DFT results

## Ta2Ge (I4/mmm)
r2SCAN+SOC results
unit cell volume (Z = 2): 101.7 Å³

## ordered Ba0.75Ca0.25RuO3 (Amm2)
PBEsol results
unit cell volume: 492.9 Å³
number of atoms in the cell: 40
volume per atom: 12.32 Å³

## Ta2MnOs (P4/mmm)
PET-OMat-S (machine-learned potential) results
unit cell volume: 61.27 Å³
number of atoms in the cell: 4

## intermetallic LuMn26Co27 (Pm-3m)
PBEsol results
unit cell volume (54 atoms): 608.6 Å³
volume per atom: 11.27 Å³

## TlGaSSe (P-6m2)
rVV10 results
unit cell volume (Z = 2): 217.3 Å³

## intermetallic MgScIrCu (F-43m)
LDA results
unit cell volume: 240.5 Å³
number of formula units Z: 4

## Cu6Al (R-3)
EAM (force field) results
unit cell volume (hexagonal axes, Z = 3): 272.1 Å³

## Pt4Cu (I4/m)
PBEsol results
unit cell volume (10 atoms): 143.8 Å³

## tantalum arsenide Ta5As6 (P63/mcm)
SevenNet-0 (machine-learned potential) results
unit cell volume: 398.3 Å³
number of atoms in the cell: 22

## ordered In0.5Ga0.5AsO4 (C2)
MACE-MPA-0 (machine-learned potential) results
unit cell volume (24 atoms): 433.8 Å³

## NaTbO2 (I41/amd)
r2SCAN results
unit cell volume (Z = 4): 219.4 Å³

## intermetallic CuAl5 (Pmmm)
optPBE-vdW results
unit cell volume (6 atoms): 94.80 Å³
volume per atom: 15.80 Å³

## yttrium magnesium oxide Y3MgO (Pm-3m)
r2SCAN+rVV10 results
unit cell volume (Z = 1): 112.0 Å³
volume per atom: 22.40 Å³

## Al5GaPAs2Sb3 (Cm)
SG4 results
unit cell volume: 605.3 Å³
number of formula units Z: 2
volume per atom: 25.22 Å³

## Ga1 Si1 (I-4m2)
PET-OMAD-S (machine-learned potential) results
unit cell volume (Z = 2): 66.27 Å³

## Cd6 S2 Se1 Te3 (Cm)
PET-OMat-S (machine-learned potential) results
unit cell volume: 758.1 Å³
number of formula units Z: 2
volume per atom: 31.59 Å³

## Cu1 I1 Lu1 N1 (P3m1)
PBE+D3(BJ) results
unit cell volume: 79.73 Å³
number of atoms in the cell: 4

## rhombohedral BiI3 (R-3)
PET-OMAD-S+D3(BJ) (machine-learned potential) results
unit cell volume (hexagonal axes): 904.4 Å³
number of atoms in the cell: 24

## orthorhombic chromium monoboride
rev-vdW-DF2 results
unit cell volume (Z = 4): 66.23 Å³

## tungsten ruthenium silicide WRu3Si4 (R3)
LDA results
unit cell volume (hexagonal axes, Z = 3): 313.6 Å³

## trinickel boride (I-42m)
PET-OMat-S (machine-learned potential) results
unit cell volume (Z = 8): 296.7 Å³

## LuScTe2 (P-3m1)
PBEsol results
unit cell volume: 404.3 Å³
number of atoms in the cell: 16
volume per atom: 25.27 Å³

## aluminum bismuth oxide Al3BiO6 (R3)
SCAN results
unit cell volume (hexagonal axes, 30 atoms): 297.7 Å³

## intermetallic AgIn (P6/mmm)
SCAN results
unit cell volume (6 atoms): 134.5 Å³